DFT results

CrTcSbO6 (P-421m); r²SCAN+U; conventional cell volume (Z = 2): 196.9 Å³